## silver nickel fluoride Ag2NiF6 (P42/mnm)
r2SCAN results
unit-cell volume: 239.4 Å³
number of formula units Z: 2

## Cu7PtAu intermetallic (Imm2)
PBEsol results
unit-cell volume: 225.2 Å³
number of formula units Z: 2

## MnFeGa intermetallic (I4mm)
PET-OMat-S (machine-learned potential) results
unit-cell volume (Z = 2): 75.19 Å³

## magnesium copper oxide MgCu2O4 (R3m)
MACE-MPA-0 (machine-learned potential) results
unit-cell volume (hexagonal axes): 443.0 Å³
number of formula units Z: 6

## tin lead silicide SnPbSi2 (R3m)
LDA results
unit-cell volume (hexagonal axes, Z = 6): 665.3 Å³

## zinc nitride fluoride (Fd-3m)
PET-MAD-S 1.6 (machine-learned potential) results
unit-cell volume (64 atoms): 694.7 Å³
volume per atom: 10.86 Å³

## Zn4Be12PoSe15 (Cm)
r2SCANh results
unit-cell volume (64 atoms): 1211 Å³

## thallium arsenide TlAs2 (P6/mmm)
r2SCAN results
unit-cell volume: 69.24 Å³
number of atoms in the cell: 3